Calculated properties

| formula | symmetry | case | theory | result |
|---|---|---|---|---|
| NdNbO4 | C2/c | - | r2SCAN | electron mass (at 20° from the normal to the ab plane) 0.89 m_e; electron mass (along b) 1.9 m_e; electron mass (at 20° from a) 2.0 m_e |
| Co3O2F4 | P-1, no. 2 | - | r2SCAN+U | gap slope with pressure -26.8 meV/GPa; calculated gap slope with log volume 3.36 eV; calculated least direct gap slope with log volume 3.25 eV; log moment slope with log volume 0.20; hydrostatic bulk modulus 125 GPa |
| Mg3HgTe4 | P-43m, no. 215 | - | HSE06 | lattice constant a 6.488 Å; density 4.767 g/cm³; mean distance to the nearest neighbour 2.803 Å; shortest distance from Te to its first shell of neighbours 2.797 Å; longest distance from Te to its first shell of neighbours 2.847 Å |
| C2H5NaO6P2Zn | P21/c, no. 14 | nitrogen incorporated on the oxygen sublattice (N_O), defect on 4e at 0.38, 0.54, 0.08, at the chemical potentials of the phases the host would decompose to | r2SCAN+rVV10 with HSE06 band edges | formation energy with Fermi level at valence band top (charge +1) 1.74 eV; formation energy with Fermi level at valence band top (charge 0) 2.18 eV; formation energy with Fermi level at valence band top (charge -1) 5.38 eV |